Computed values

Crystal & Space group & Theory & Remark & Result \\
\hline
Ag4AlGa3Te8 & Cm & PBEsol & - & conventional cell volume (32 atoms) 964.9 Å³ \\
Li2SnS3 & C2/c & r2SCAN+rVV10 & - & conventional cell volume (48 atoms) 862.1 Å³ \\
Gd7HfV7SiO32 & Fmm2 & HSE06 & - & conventional cell volume 2623 Å³; number of formula units Z 4 \\
Ba3FeSn2O9 & P-3m1 & r2SCAN & - & conventional cell volume 202.5 Å³; number of formula units Z 1 \\
ZrSnS4 & P-3m1 & PBE+D3(BJ) & - & conventional cell volume 132.7 Å³; number of formula units Z 1; volume per atom 22.12 Å³ \\
CuInTe2 & I-42d & PBEsol & - & conventional cell volume (Z = 4) 473.1 Å³; volume per atom 29.57 Å³ \\
InAl3P2Sb2 & Pmm2 & r2SCAN & - & conventional cell volume 207.4 Å³; number of formula units Z 1 \\
EuIn2Ir4Ge4 & I-42m & PBE+U & - & conventional cell volume (22 atoms) 433.2 Å³ \\
ordered Sn0.4Si0.1Ge0.5 & Cm & r2SCAN & - & conventional cell volume 541.4 Å³; number of atoms in the cell 20 \\
Li2WN2 & P6_3/mmc & r2SCAN & - & conventional cell volume (Z = 2) 87.00 Å³ \\
U2Nb & P6/mmm & LDA+SOC & - & conventional cell volume 54.72 Å³; number of formula units Z 1 \\
pyrochlore Lu2Ru2O7 & - & r2SCAN+U & - & conventional cell volume 1019 Å³; number of atoms in the cell 88 \\
BaSiN2 & Cmce & PBE & - & conventional cell volume 506.2 Å³; number of formula units Z 8; volume per atom 15.82 Å³ \\
marcasite-type RuSb2 & - & PET-MAD-S 1.6 (machine-learned potential) & - & conventional cell volume 129.3 Å³; number of atoms in the cell 6 \\
La3TiO6 & P2_1/m & r2SCAN+U & - & conventional cell volume (Z = 4) 582.8 Å³; volume per atom 14.57 Å³ \\
Cu2HgTe2 & Pmmn & PET-OMat-S (machine-learned potential) & - & conventional cell volume (Z = 2) 226.5 Å³ \\
Ca3SnI8 & P3m1 & optB88-vdW & - & conventional cell volume (12 atoms) 485.1 Å³; volume per atom 40.42 Å³ \\
Ir2Al9 & P2_1/c & PBE & - & conventional cell volume (Z = 2) 361.5 Å³ \\
cubic SrHfO3 & Pm-3m & LDA & - & conventional cell volume (Z = 1) 67.49 Å³ \\
rock salt GaP & Fm-3m & HSE06 & - & conventional cell volume 133.8 Å³; number of atoms in the cell 8 \\
C40 VGe2 & P6422 & PBEsol & - & conventional cell volume 128.6 Å³; number of formula units Z 3; volume per atom 14.29 Å³ \\
TlSrF3 & R3c & r2SCAN+rVV10 & - & conventional cell volume (hexagonal axes, Z = 6) 582.0 Å³; volume per atom 19.40 Å³ \\
2H-NbS2 & - & PBEsol & - & conventional cell volume (6 atoms) 110.9 Å³ \\
SiSSe & Cmmm & r2SCAN+D3(BJ) & - & conventional cell volume (12 atoms) 296.0 Å³; volume per atom 24.67 Å³ \\
Sr2LuNbO6 & C2/m & HSE06 & - & conventional cell volume (Z = 2) 276.7 Å³ \\
GaAl5As6 & Pmm2 & MACE-MPA-0 (machine-learned potential) & - & conventional cell volume (Z = 1) 281.2 Å³ \\
thortveitite-type Zn2V2O7 & - & PBEsol & - & conventional cell volume (22 atoms) 264.6 Å³ \\
Ba2InSbO6 & Fm-3m & r2SCAN & - & conventional cell volume 570.0 Å³; number of formula units Z 4 \\
Sr2TiN2Br2 & I4/mmm & PBE & - & conventional cell volume 293.8 Å³; number of atoms in the cell 14 \\
FeSi & F-43m & LDA & doubtful & conventional cell volume 126.7 Å³; number of formula units Z 4 \\
WRu5N3 & P3m1 & vdW-DF2 & - & conventional cell volume (9 atoms) 113.0 Å³; volume per atom 12.55 Å³ \\
Gd6Ni12Si4H & Im-3m & r2SCAN & - & conventional cell volume (Z = 2) 672.1 Å³; volume per atom 14.61 Å³ \\